Simulation summary

Task: estimate the r2SCAN result for orthorhombic In3Ga2AlAs6 [Pmm2, orthorhombic].
Answer: lattice constant a 4.156 Å, lattice constant b 12.47 Å and lattice constant c 5.906 Å

Q: What does r2SCAN give for SrY4Zn5 [P4/mmm]?
A: The resistivity times mean free path along worst axis is 37.6 ×10⁻¹⁶ Ω m².

Q: What does r2SCAN give for monoclinic Pd2Zn13 [C2/m, monoclinic]?
A: The reflectance (450 nm) is 67 %, the reflectance (550 nm) is 67 %, the reflectance (633 nm) is 70 % and the reflectance (650 nm) is 71 %.

Q: What does r²SCAN+rVV10 give for tetragonal AgInI4 [I-4, tetragonal]?
A: The formation energy is -0.50 eV/atom.

Q: What does r2SCAN give for triclinic RuAs4 [P-1, triclinic]?
A: The mean Bader charge (Ru) is 0.07 e and the mean Bader charge (As) is -0.02 e.

Task: estimate the PET-OMat-S (machine-learned potential) result for a substitutional Mo impurity at the Mg site in zincblende magnesium selenide (1 in 27).
Answer: substitution energy 4.53 eV

Q: What does r2SCAN give for LaPt2ZnSi [P4/nmm]?
A: The volume is 18.8 Å³/atom.

Q: What does r²SCAN with HSE06 band edges give for a Cu antisite on the Ga site in chalcopyrite copper gallium selenide (in the growth that favours it most)?
A: The formation energy with Fermi level at valence band top (charge -2) is 1.83 eV.

Task: estimate the r2SCAN result for tetragonal Zr2Pt2GaSb [I-42d, tetragonal] (+2.4% uniaxial strain along [110]).
Answer: lowest optical phonon at the zone centre (negative if imaginary) 95.18 cm⁻¹

Q: What does r2SCAN give for monoclinic Pd6CuIn3 [P2_1/m, monoclinic]?
A: The states at the Fermi level per eV per atom of its element (Pd 4d) is 0.23, the states at the Fermi level per eV per atom of its element (Cu 3d) is 0.13, the states at the Fermi level per eV per atom of its element (In 5s) is 0.068 and the states at the Fermi level per eV per atom of its element (In 5p) is 0.31.

Task: estimate the r²SCAN with HSE06 band edges result for an O antisite on the S site in cubic HfOS (hafnium oxysulfide) [P2_13, cubic] (in the growth that favours it most).
Answer: formation energy with Fermi level in mid gap 1.52 eV

Task: estimate the r2SCAN result for the 99Ru Mössbauer resonance in orthorhombic Y2Ru5Zn5 [Pmmm, orthorhombic].
Answer: mean isomer shift against Ru metal -0.10 mm/s

Q: What does r2SCAN give for xenotime terbium orthophosphate?
A: The highest phonon frequency is 1183 cm-1, the highest longitudinal phonon frequency at gamma is 1183 cm-1, the mean phonon frequency is 478 cm-1, the Debye temperature of the mean phonon frequency is 917 K, the widest phonon gap is 301 cm-1 and the zero point energy is 88.9 meV/atom.

Q: What does r2SCAN give for orthorhombic Sc2Fe5C4 [Fmmm, orthorhombic]?
A: The mean field temperature is 619 K, the Curie Weiss temperature is 309 K and the magnon bandwidth is 417 meV.

Q: What does r2SCAN give for tetragonal MgPt9In2 [P4/mmm, tetragonal]?
A: The nearest neighbours (Mg–Pt) is 2.77 Å, the nearest neighbours (Pt–Pt) is 2.77 Å and the nearest neighbours (Pt–In) is 2.82 Å.

Task: estimate the r2SCAN result for Rh2NiAl [P4/mmm] (remark: without LO-TO splitting).
Answer: highest zone-center phonon 325 cm-1